{"compound": "Ni(OH)3", "space_group": "R3, No. 146", "system": "double counting: following, kelvin: 600", "method": "PBEsol+DMFT at 600 K, paramagnetic", "paramagnet's gap by DMFT [eV]": 1.6, "paramagnet's largest lasting local moment along one axis by DMFT [μB]": 1.8, "largest instantaneous local moment along one axis by DMFT [μB]": 1.84}
{"compound": "Ca3Ni7Cu2", "space_group": "R-3m, No. 166", "system": "double counting: fixed, kelvin: 600", "method": "PBEsol+DMFT at 600 K with a fixed double counting, paramagnetic", "paramagnet's gap by DMFT [eV]": 0.0, "mass enhancement by DMFT": 1.7, "electronic heat capacity coefficient γ by DMFT, per formula unit [mJ/(mol K²)]": 41.7, "paramagnet's largest lasting local moment along one axis by DMFT [μB]": 0.1, "largest instantaneous local moment along one axis by DMFT [μB]": 0.96}